Computed values

Formula, Symmetry, Case, Functional, Remark, Surface energy [J/m^2]
Ag16Ga8B8Se31S, P1, (010) surface, r²SCAN, -, 0.29
Ba2VO(PO4)2, C2/c, "(20-1) surface, ending in half a plane of Ba2O2 over OP, 2 O, VO, 2 O, OP, Ba2O2 and OP", r²SCAN+U, -, 0.67
rhombohedral OZr3, No. 167, (0001) face, r²SCAN, -, 1.94
monoclinic BeEr6S5, No. 12, (0 1 0) face, r²SCAN, -, 1.11
trigonal SeSn3Te2, No. 164, "(10-12) face, SeSn3Te2-terminated, with SeSn3Te2 beneath", r²SCAN+rVV10, -, 0.33
Zr3Fe, Cmcm, "(100) surface, 4.9 Å film", PBEsol, -, 1.99
cubic Cu4Si, No. 198, (2 1 1) face, r²SCAN, -, 1.55
RhSn, P-62m, (20-21) surface, PBEsol, -, 1.48
triclinic I4K2O20U3, No. 2, (0 2 1) face, r²SCAN, -, 0.30
SrMgPdGe2, I-4m2, "(100) surface, 6.4 Å film", PBEsol, -, 1.10
orthorhombic BaF4Fe, No. 36, (0 4 1) face, r²SCAN, may be polar, 0.50
orthorhombic B4CrSm, No. 55, "(1 0 0) face, B-terminated, with B and SmCrB beneath", r²SCAN, -, 2.85
tetragonal MnN4Th2, No. 139, (1 0 1) face, r²SCAN, -, 1.62
tetragonal La2SnTe, No. 123, (0 0 1) face, r²SCAN, -, 0.57
hexagonal Al6La2Zn3, No. 189, (11-21) face, r²SCAN, -, 1.19
CaAl2O4, Fd-3m, (100) surface, r²SCAN, may be polar, 1.74